Compound & Space group & System & Theory & Result \\
\hline
AgCrTeO$_6$ & Cc & calculated at 600 K & r²SCAN & lattice thermal conductivity (a) 3.6 W/(m K); lattice thermal conductivity (b) 3.5 W/(m K); lattice thermal conductivity (c) 1.6 W/(m K) \\
α-FeSO4 & Cmcm & at 300 K & r²SCAN+U & lattice thermal conductivity (a) 6.8 W/(m K); lattice thermal conductivity (b) 5.0 W/(m K); lattice thermal conductivity (c) 4.9 W/(m K) \\
Nd$_2$CoPtO$_6$ & P2$_1$/c & calculated at 600 K & r²SCAN+U & lattice thermal conductivity 2.8 W/(m K); isotopically pure lattice thermal conductivity 2.8 W/(m K); lattice thermal conductivity in 100 nm grains 2.3 W/(m K); lattice thermal diffusivity 0.89 mm²/s; isochoric heat capacity 3.17 MJ/(m³ K); heat capacity weighted anharmonic linewidth percent of frequency 4.7 \\
Y3RuO6 & R-3 & at 600 K & r²SCAN & lattice thermal conductivity 3.8 W/(m K); isotopically pure lattice thermal conductivity 3.8 W/(m K); lattice thermal conductivity in 100 nm grains 2.9 W/(m K); lattice thermal diffusivity 1.3 mm²/s; isochoric heat capacity 2.99 MJ/(m³ K); heat capacity weighted anharmonic linewidth percent of frequency 3.7 \\